Calculated properties

Q: What does r2SCAN meta-GGA give for Mg4TiIn (Amm2) (remark: another spin order may be lower)?
A: The magnetic moment is 2.20 μB/formula unit.

Task: estimate the r2SCAN meta-GGA result for intermetallic Ca2Pd2Sn (Fdd2, orthorhombic).
Answer: magnetic moment 0.00 μB/formula unit

Q: What does r2SCAN+U give for lutetium vanadium oxide (Lu2VO5) (Pnma, orthorhombic)?
A: The magnetic moment is 0.00 μB/formula unit.

Q: What does r2SCANh give for Li2AuCl3 (P2/c)?
A: The magnetic moment is 0.00 μB/formula unit.

Q: What does DFT (PBEsol) give for Co2AsO6 (P-31m) (remark: another spin order may be lower)?
A: The magnetic moment is 1.07 μB/formula unit.

Q: What does r2SCAN+rVV10 give for In4AsP3 (Pmn21)?
A: The magnetic moment is 0.00 μB/formula unit.

Q: What does r2SCAN meta-GGA give for intermetallic TiTaCr (Amm2, orthorhombic)?
A: The magnetic moment is 0.64 μB/formula unit.

Q: What does r2SCAN meta-GGA give for silver magnesium gallium telluride (AgMgGaTe3) (Cc, monoclinic)?
A: The magnetic moment is 0.00 μB/formula unit.

Task: estimate the r2SCAN+rVV10 result for KCeAuS3 (Cmcm).
Answer: magnetic moment 0.00 μB/formula unit

Q: What does DFT-LDA give for intermetallic CoAg (Cmmm, orthorhombic) (remark: another spin order may be lower)?
A: The magnetic moment is 1.81 μB/formula unit.

Q: What does r2SCAN meta-GGA give for Cd4SeS3 (Pmn2_1, orthorhombic)?
A: The magnetic moment is 0.00 μB/formula unit.

Task: estimate the r2SCAN meta-GGA result for intermetallic NiPd2Pt3 (C2/c, monoclinic).
Answer: magnetic moment 2.76 μB/formula unit

Task: estimate the DFT-LDA result for Ni3Sn-type UPt3.
Answer: magnetic moment 1.00 μB/formula unit

Q: What does r2SCAN+rVV10 give for calcium lead tin telluride (Ca2PbSnTe4) (R-3m, rhombohedral)?
A: The magnetic moment is 0.00 μB/formula unit.

Task: estimate the r2SCAN meta-GGA result for CrMn4Cu2Al5Si6 (P4mm).
Answer: magnetic moment 0.00 μB/formula unit

Task: estimate the r2SCAN meta-GGA result for Fe2PtPdNi2 (P4/mmm) (remark: another spin order may be lower).
Answer: magnetic moment 8.24 μB/formula unit

Task: estimate the rMS-RPBEl result for VSn4 (I-42m).
Answer: magnetic moment 0.00 μB/formula unit

Q: What does BLYP give for green phase BaGd2CuO5 (remark: in its own antiferromagnetic order)?
A: The magnetic moment is 0.00 μB/formula unit.

Q: What does r2SCAN+rVV10 give for Sr2RuSi (R3m)?
A: The magnetic moment is 0.00 μB/formula unit.

Q: What does r2SCAN meta-GGA give for intermetallic La7Pd3 (P6_3mc, hexagonal)?
A: The magnetic moment is 0.00 μB/formula unit.

Q: What does r2SCAN meta-GGA give for Sr2TeF2 (I4/mmm, tetragonal)?
A: The magnetic moment is 0.00 μB/formula unit.

Task: estimate the DFT (PBE) result for MnFe4Pt2Ni3 (P4mm) (remark: another spin order may be lower).
Answer: magnetic moment 17.23 μB/formula unit

Task: estimate the r2SCAN+rVV10 result for chromium ruthenium telluride (CrRuTe3) (P2/m, monoclinic).
Answer: magnetic moment 3.0 μB/formula unit

Q: What does r2SCAN meta-GGA give for La3Hg (Pm-3m)?
A: The magnetic moment is 0.00 μB/formula unit.